First-principles data

## tetragonal Mg₃Ag₂ in I4/mmm
r²SCAN results
Ag 4d electron count per atom (filled states): 9.9
Ag 4d-band center vs. E_F (occupied states): -5.43 eV

## Pb2NpCl8 in C2/m
r²SCAN+rVV10 results
energy above the ground-state hull: 33 meV/atom
atomisation energy per atom: 3.72 eV/atom
density ρ: 4.81 g/cc
spin-orbit-corrected formation energy per atom: -1.699 eV/atom

## FeIr2 in Cmcm
r²SCAN results
N(E_F): 0.81 per eV per atom

## LaPdAuAl2 in P4/nmm
r²SCAN results
interband contribution to ε_2 at 3 eV: 5.0
interband contribution to ε_2 at 5 eV: 6.6